DFT results

At the HSE06 level, Ga2In2TeS3 (space group Fmm2, No. 42) (remark: doubtful: it includes the strain energy of another functional's geometry) shows an enthalpy of mixing ΔH_mix from the I4/mcm end members InGaTe2 and InGaS2 of 20.68 meV per atom.